| crystal | space group | functional | result |
|---|---|---|---|
| GdAu₂ | I4/mmm | r²SCAN | Vzz(Gd) -2.14 ×10²¹ V/m²; electric field gradient asymmetry η at the gadolinium nucleus 0.18; Gd NQCC (absolute value) 65.6 MHz; highest pure quadrupole resonance frequency of gadolinium 33.0 MHz |
| MgAg5Al2 | I4/mmm | r²SCAN | Vzz(Mg) -0.50 ×10²¹ V/m²; electric field gradient asymmetry η at the magnesium nucleus 0.00; Mg NQCC (absolute value) 2.38 MHz; highest pure quadrupole resonance frequency of magnesium 0.715 MHz; Vzz(Al) -0.71 ×10²¹ V/m²; electric field gradient asymmetry η at the aluminum nucleus 0.85 |
| Cs₅CdNi₄F₁₅ | P6₃/mmc | r²SCAN+U | Vzz(Cd) 2.26 ×10²¹ V/m²; electric field gradient asymmetry η at the cadmium nucleus 0.00 |
| PrFeSb₃ | Pbcm | r²SCAN | Vzz(Fe) -3.77 ×10²¹ V/m²; electric field gradient asymmetry η at the iron nucleus 0.37 |
| Tl2HgSiSe4 | I-42m | r²SCAN+rVV10 | Vzz(Tl) -9.80 ×10²¹ V/m²; Vzz(Si) -0.22 ×10²¹ V/m²; electric field gradient asymmetry η at the silicon nucleus 0.00; Vzz(Se) 20.5 ×10²¹ V/m²; electric field gradient asymmetry η at the selenium nucleus 0.93 |
| ScTiRu₂ | P4/mmm | r²SCAN | Vzz(Sc) 0.70 ×10²¹ V/m²; electric field gradient asymmetry η at the scandium nucleus 0.00; Sc NQCC (absolute value) 3.73 MHz; highest pure quadrupole resonance frequency of scandium 0.799 MHz; Vzz(Ti) -0.67 ×10²¹ V/m²; electric field gradient asymmetry η at the titanium nucleus 0.00 |
| LaOs2Al2B | P4/mmm | r²SCAN | Vzz(La) -14.3 ×10²¹ V/m²; electric field gradient asymmetry η at the lanthanum nucleus 0.00; La NQCC (absolute value) 71.3 MHz; highest pure quadrupole resonance frequency of lanthanum 15.3 MHz; Vzz(Al) -0.49 ×10²¹ V/m²; electric field gradient asymmetry η at the aluminum nucleus 0.00 |
| Ag3Bi3ZrSe8 | R-3m | r²SCAN+rVV10 | Vzz(Zr) 0.59 ×10²¹ V/m²; electric field gradient asymmetry η at the zirconium nucleus 0.00; Zr NQCC (absolute value) 2.53 MHz; highest pure quadrupole resonance frequency of zirconium 0.759 MHz |
| Sc₅Ga₂Bi₂ | Cmce | r²SCAN | Vzz(Ga) 5.05 ×10²¹ V/m²; electric field gradient asymmetry η at the gallium nucleus 0.13; Ga NQCC (absolute value) 20.9 MHz; highest pure quadrupole resonance frequency of gallium 10.5 MHz; Vzz(Bi) 5.25 ×10²¹ V/m²; electric field gradient asymmetry η at the bismuth nucleus 0.71 |
| Y₄FeGa₁₂ | Im3̄m | r²SCAN | Vzz(Y) 2.72 ×10²¹ V/m²; electric field gradient asymmetry η at the yttrium nucleus 0.00; Vzz(Fe) 0.00 ×10²¹ V/m² |
| YZrMo4 | F-43m | r²SCAN | Vzz(Y) 0.00 ×10²¹ V/m²; Vzz(Zr) 0.00 ×10²¹ V/m²; Vzz(Mo) -1.10 ×10²¹ V/m²; electric field gradient asymmetry η at the molybdenum nucleus 0.00; Mo NQCC (absolute value) 0.583 MHz; highest pure quadrupole resonance frequency of molybdenum 0.175 MHz |
| K₃Bi₂NpS₆ | C2/m | r²SCAN+rVV10 | Vzz(Bi) -3.23 ×10²¹ V/m²; electric field gradient asymmetry η at the bismuth nucleus 0.01; Bi NQCC (absolute value) 32.9 MHz; highest pure quadrupole resonance frequency of bismuth 5.49 MHz |
| Ca₂MgRh₃ | P6₃/mmc | r²SCAN | Vzz(Ca) -0.10 ×10²¹ V/m²; electric field gradient asymmetry η at the calcium nucleus 0.00; Ca NQCC (absolute value) 0.103 MHz; highest pure quadrupole resonance frequency of calcium 0.022 MHz; Vzz(Mg) -2.35 ×10²¹ V/m²; electric field gradient asymmetry η at the magnesium nucleus 0.00 |
| AgCm₃SnS₇ | P6₃ | r²SCAN | Vzz(Ag) 14.3 ×10²¹ V/m²; electric field gradient asymmetry η at the silver nucleus 0.00; Vzz(Sn) -3.31 ×10²¹ V/m²; electric field gradient asymmetry η at the tin nucleus 0.00 |
| Ba₂LaInSe₅ | Cmc2₁ | r²SCAN+rVV10 | Vzz(La) -2.93 ×10²¹ V/m²; electric field gradient asymmetry η at the lanthanum nucleus 0.38; La NQCC (absolute value) 14.6 MHz; highest pure quadrupole resonance frequency of lanthanum 3.08 MHz; Vzz(In) 9.15 ×10²¹ V/m²; electric field gradient asymmetry η at the indium nucleus 0.90 |
| CsSrCo₂Br₈ | P1̄ | r²SCAN+U+rVV10 | Vzz(Cs) -4.34 ×10²¹ V/m²; electric field gradient asymmetry η at the cesium nucleus 0.95; Cs NQCC (absolute value) 0.360 MHz; highest pure quadrupole resonance frequency of cesium 0.070 MHz; Vzz(Sr) 1.51 ×10²¹ V/m²; electric field gradient asymmetry η at the strontium nucleus 0.86 |
| Sc₃O₃(AsO₄) | R3m | r²SCAN | Vzz(Sc) -4.02 ×10²¹ V/m²; electric field gradient asymmetry η at the scandium nucleus 0.48; Sc NQCC (absolute value) 21.4 MHz; highest pure quadrupole resonance frequency of scandium 4.47 MHz; Vzz(As) 5.18 ×10²¹ V/m²; electric field gradient asymmetry η at the arsenic nucleus 0.00 |
| Tl₂TiCl₅F | I4mm | r²SCAN+rVV10 | Vzz(F) 3.00 ×10²¹ V/m²; electric field gradient asymmetry η at the fluorine nucleus 0.00 |
| Sr₂MgAu₇ | P4̄m2 | r²SCAN | Vzz(Sr) 4.28 ×10²¹ V/m²; electric field gradient asymmetry η at the strontium nucleus 0.03; Sr NQCC (absolute value) 31.6 MHz; highest pure quadrupole resonance frequency of strontium 5.26 MHz; Vzz(Mg) 0.55 ×10²¹ V/m²; electric field gradient asymmetry η at the magnesium nucleus 0.00 |
| Rb₃U₂ZrSe₆ | C2/m | r²SCAN+rVV10 | Vzz(Zr) -4.32 ×10²¹ V/m²; electric field gradient asymmetry η at the zirconium nucleus 0.03; Zr NQCC (absolute value) 18.4 MHz; highest pure quadrupole resonance frequency of zirconium 5.51 MHz |
| ScPdAl | P6̄2m | r²SCAN | Vzz(Sc) 1.43 ×10²¹ V/m²; electric field gradient asymmetry η at the scandium nucleus 0.61; Sc NQCC (absolute value) 7.63 MHz; highest pure quadrupole resonance frequency of scandium 1.57 MHz; Vzz(Al) 1.21 ×10²¹ V/m²; electric field gradient asymmetry η at the aluminum nucleus 0.37 |
| Sr₂CaGeO | P4/mmm | r²SCAN | Vzz(Sr) -6.97 ×10²¹ V/m²; electric field gradient asymmetry η at the strontium nucleus 0.02; Sr NQCC (absolute value) 51.4 MHz; highest pure quadrupole resonance frequency of strontium 8.57 MHz; Vzz(Ca) -4.80 ×10²¹ V/m²; electric field gradient asymmetry η at the calcium nucleus 0.00 |
| LaFe₃Al₂ | P6/mmm | r²SCAN | Vzz(La) -3.26 ×10²¹ V/m²; electric field gradient asymmetry η at the lanthanum nucleus 0.00; La NQCC (absolute value) 16.2 MHz; highest pure quadrupole resonance frequency of lanthanum 3.48 MHz; Vzz(Fe) -5.91 ×10²¹ V/m²; electric field gradient asymmetry η at the iron nucleus 0.54 |
| AgCrO₄ | Cmcm | r²SCAN | Vzz(Ag) 13.4 ×10²¹ V/m²; electric field gradient asymmetry η at the silver nucleus 0.21; Vzz(Cr) -1.42 ×10²¹ V/m²; electric field gradient asymmetry η at the chromium nucleus 0.37; Cr NQCC (absolute value) 5.15 MHz; highest pure quadrupole resonance frequency of chromium 2.63 MHz |
| C₁₁H₁₁ClN₂O₆S | P1̄ | r²SCAN+rVV10 | Vzz(S) 7.41 ×10²¹ V/m²; electric field gradient asymmetry η at the sulfur nucleus 0.20; S NQCC (absolute value) 12.4 MHz; highest pure quadrupole resonance frequency of sulfur 6.26 MHz; Vzz(Cl) 0.94 ×10²¹ V/m²; electric field gradient asymmetry η at the chlorine nucleus 0.08 |
| C₁₃H₁₁FO₄ | P1̄ | r²SCAN+rVV10 | Vzz(F) 27.1 ×10²¹ V/m²; electric field gradient asymmetry η at the fluorine nucleus 0.18 |
| CeIn₂WO₈ | Cmmm | r²SCAN | Vzz(Ce) 27.9 ×10²¹ V/m²; electric field gradient asymmetry η at the cerium nucleus 0.31; Vzz(In) -5.57 ×10²¹ V/m²; electric field gradient asymmetry η at the indium nucleus 0.04; In NQCC (absolute value) 104 MHz; highest pure quadrupole resonance frequency of indium 17.3 MHz |
| CaGa₆Al₂ | Immm | r²SCAN | Vzz(Ca) 1.56 ×10²¹ V/m²; electric field gradient asymmetry η at the calcium nucleus 0.04; Ca NQCC (absolute value) 1.54 MHz; highest pure quadrupole resonance frequency of calcium 0.330 MHz; Vzz(Al) -1.01 ×10²¹ V/m²; electric field gradient asymmetry η at the aluminum nucleus 0.07 |
| Ti₂MnPt₂CuGa₂ | P4̄m2 | r²SCAN | Vzz(Ti) -0.93 ×10²¹ V/m²; electric field gradient asymmetry η at the titanium nucleus 0.54; Ti NQCC (absolute value) 5.52 MHz; highest pure quadrupole resonance frequency of titanium 1.15 MHz; Vzz(Mn) -0.29 ×10²¹ V/m²; electric field gradient asymmetry η at the manganese nucleus 0.00 |
| AgHfGeO5 | C2/c | r²SCAN | Vzz(Ag) -5.98 ×10²¹ V/m²; electric field gradient asymmetry η at the silver nucleus 0.98; Vzz(Hf) 13.2 ×10²¹ V/m²; electric field gradient asymmetry η at the hafnium nucleus 0.98; Hf NQCC (absolute value) 1073 MHz; highest pure quadrupole resonance frequency of hafnium 206 MHz |
| ReGe₂ | C2/m | r²SCAN | Vzz(Re) -20.2 ×10²¹ V/m²; electric field gradient asymmetry η at the rhenium nucleus 0.53; Re NQCC (absolute value) 946 MHz; highest pure quadrupole resonance frequency of rhenium 271 MHz |
| Sc₃P₂Se | P3̄m1 | r²SCAN | Vzz(P) 0.30 ×10²¹ V/m²; electric field gradient asymmetry η at the phosphorus nucleus 0.00; Vzz(Se) 1.38 ×10²¹ V/m²; electric field gradient asymmetry η at the selenium nucleus 0.00 |